Computed values

formula	symmetry	system	theory	result
Cu₅GaO₃S	P2₁/c, No. 14	-	PET-MAD, harmonic, on a structure that the potential relaxed and DFT didn't	frequency of the softest zone-centre optic mode with a machine-learning interatomic potential (negative when imaginary) 12 1/cm; highest Γ-point phonon frequency without LO-TO splitting (machine-learning potential) 733 1/cm; lowest cell-doubling zone-boundary phonon frequency (MLIP, imaginary modes shown as negative) 6 1/cm; largest imaginary phonon frequency from a machine-learning potential (given as negative, 0 if none) 0 1/cm; MLIP maximum phonon frequency 733 1/cm; first moment of the normalised phonon DOS from a machine-learned potential 267 1/cm
Nb₅VMo₆	Immm, No. 71	-	r²SCAN	plasma frequency 7.48 eV; RMS Fermi velocity 7.81 ×10⁵ m/s; ρλ 7.19 ×10⁻¹⁶ Ω m²; lowest Drude plasma frequency 6.93 eV; plasma frequency along the direction where it is highest 8.04 eV; resistivity–mean free path product along the best axis 6.31 ×10⁻¹⁶ Ω m²
Zn₂Si₂As₃P	C2, No. 5	O(P) defect, at the allowed chemical potentials that minimize its formation energy	r²SCAN with HSE06 band edges	formation energy E_f of the defect with charge +1 for a Fermi level at the top of the valence band 1.32 eV; formation energy E_f of the defect with charge 0 for a Fermi level at the top of the valence band 3.06 eV; formation energy E_f of the defect with charge -1 for a Fermi level at the top of the valence band 3.54 eV
CsRbTeSe	P3m1	-	GGA-PBEsol	cell volume per atom 43.8 Å³/atom
Sn₆As₂Te₃S	C2/m, No. 12	-	r²SCAN+rVV10	ΔEf -0.20 eV/atom
OsSbTe	P2₁/c, No. 14	-	r²SCAN+rVV10	ΔEf -0.14 eV/atom
Cs2MgZnAs2	Ibam	-	r²SCAN+rVV10	average Bader volume of Cs 37.0 Å³; average Bader volume of Mg 6.9 Å³; average Bader volume of Zn 15.9 Å³; average Bader volume of As 38.1 Å³
Na₂HfF₆	P-3m1, No. 164	-	r²SCAN0	theoretical energy gap 9.95 eV